Simulation summary

* zircon-type lutetium orthovanadate: DFT-PBEsol unit-cell volume (24 atoms) 304.7 Å³, volume per atom 12.70 Å³
* Sc2GeSe (P4/mmm, tetragonal): DFT-r2SCAN cell volume V 82.85 Å³, number of formula units Z 1
* Fe2TaAl (P4/mmm, tetragonal): DFT-r2SCAN volume of the conventional unit cell (Z = 3) 151.4 Å³
* Fe6InGe6 (P6/mmm, hexagonal): DFT-PBE volume of the conventional unit cell (Z = 1) 185.6 Å³, volume per atom 14.28 Å³
* delta-AuSn: RPBE volume of the unit cell 98.60 Å³, number of atoms in the cell 4, volume per atom 24.65 Å³
* Ti5N4 (P-3m1, trigonal): DFT-r2SCAN unit cell volume (Z = 1) 93.69 Å³
* ScSnTe3 (P-31m, trigonal): HSE06+D3(BJ) unit-cell volume (Z = 2) 311.0 Å³
* Ti2Ru3Al (P4/mmm, tetragonal): MACE-MPA-0 (machine-learned potential) volume of the unit cell (6 atoms) 85.44 Å³
* CeFe8Ni4 (I4/mmm): DFT-r2SCAN unit cell volume (Z = 2) 337.0 Å³
* Ba2CaS3 (P-3m1, trigonal): r2SCAN+rVV10 unit cell volume 175.0 Å³, number of formula units Z 1
* Sc4InGa (P-6m2, hexagonal): MACE-MPA-0 (machine-learned potential) unit cell volume 132.5 Å³, number of formula units Z 1
* rhombohedral AgBiSe2 (R-3m): SevenNet-0 (machine-learned potential) cell volume V (hexagonal axes, Z = 3) 304.0 Å³
* Y2ZrZn3 (C2/m): DFT-r2SCAN unit cell volume (Z = 2) 252.7 Å³
* KRuO3 (P4/mmm, tetragonal): DFT-HSE06 unit cell volume (Z = 1) 56.92 Å³
* C2Si3 (Imma): DFT-r2SCAN unit-cell volume 245.5 Å³, number of formula units Z 4, volume per atom 12.28 Å³
* TiNb2AlC3 (R3m, rhombohedral): DFT-r2SCAN unit cell volume (hexagonal axes, Z = 3) 249.8 Å³, volume per atom 11.90 Å³
* InSnF3 (P21/m, monoclinic): r2SCAN+rVV10 volume of the unit cell (10 atoms) 183.0 Å³
* BaCuSeF (P4/nmm, tetragonal): rVV10 cell volume V 167.8 Å³, number of formula units Z 2
* SrAgO2 (C2/m, monoclinic): DFT-r2SCAN unit cell volume (Z = 4) 246.6 Å³, volume per atom 15.41 Å³
* PdTeSe (Pmn21): MACE-MPA-0 (machine-learned potential) volume of the conventional unit cell 141.1 Å³, number of formula units Z 2
* Ag7Ge (Fm-3m, cubic): DFT-PBEsol volume of the unit cell 534.4 Å³, number of formula units Z 4, volume per atom 16.70 Å³
* ZrRuI6 (P31m): vdW-DF2 unit-cell volume (8 atoms) 304.5 Å³
* Ba7Nb3O15 (P1, triclinic): DFT-r2SCAN unit cell volume (Z = 2) 835.0 Å³, volume per atom 16.70 Å³
* Cs6Cu2SO (P-3m1, trigonal): PBE+D3(BJ) unit cell volume 462.5 Å³, number of formula units Z 1, volume per atom 46.25 Å³